Computed values

crystal	space group	system	theory	remark	result	experiment
Au7K4Ge2	R-3m	-	r2SCAN	metallic, and in good metals electrons carry most of the heat	Pugh's ratio B/G 3.60; speed of sound (longitudinal) 2.81 km s⁻¹; transverse sound velocity 1.26 km s⁻¹; mean sound velocity vm 1.43 km s⁻¹; Debye temperature (ΘD) 143 K; minimum lattice thermal conductivity κ_min 0.33 W/mK	-
ZrSe2	R-3m	at 300 K	r2SCAN+rVV10	-	phonon thermal conductivity in the a direction inside one 100 nm grain 6.2 W/mK; κL ∥ b (within one 100 nm grain) 6.2 W/mK; lattice thermal conductivity along the c axis within a single 100 nm grain 1.1 W/mK	-
Nb13NaO33	C2/m	-	r2SCAN	-	computed smallest direct gap 2.67 eV	-
spinel ZnGa2O4	Fd-3m	Ga vacancy	HSE06	-	(-2/-3) CTL above the VBM 2.13 eV; (-2/-3) CTL below the CBM 2.27 eV	-
CdO	R3m	-	r2SCAN	-	mean on-site interatomic force constant (IFC) for Cd 143 N/m; mean on-site interatomic force constant (IFC) for O 151 N/m	-
rock-salt MgS	Fm-3m	-	PBEsol	-	bulk modulus B 79 GPa	bulk modulus = 78.9 GPa
In2ZnTi3	P4/mmm	-	PET-OMat-S (machine-learned potential)	-	cell volume per atom 18.0 A^3/atom	-
HgIBr	Cmc2_1	-	r2SCAN+rVV10	-	electron effective mass along [001] 0.32 mₑ; electron effective mass along the b axis 0.39 mₑ; electron effective mass along a 0.63 mₑ	-
Li4MnF7	P-1	-	r2SCAN+U	-	minimum manganese–fluorine bond distance d_min 1.83 Å; minimum lithium–fluorine bond distance d_min 1.87 Å	-
Mn4PbS8	R-3m	-	r2SCAN	-	minimum manganese–sulfur bond distance d_min 2.37 Å; minimum lead–sulfur bond distance d_min 2.91 Å	-
cubic PbSe(100) grown on rhombohedral AlF3(01-12)	-	-	r2SCAN+rVV10 with HSE06 band edges	-	valence band offset ΔEv (positive if lower in the substrate) 8.98 eV	-
cubic GaP(110) grown on tetragonal Si3Ge(112) [diamond structure (110)]	-	-	r2SCAN+rVV10 with HSE06 band edges	not checked against measurements	valence band offset ΔEv (positive if lower in the substrate) -0.63 eV; conduction band offset ΔEc (positive if lower in the substrate) 0.75 eV	-